| formula | space group | method | mean Sn–neighbor distance (3 nearest neighbors) [angstrom] |
|---|---|---|---|
| Ca3Sn2GeTe6 | P1 | PBEsol | 3.083 |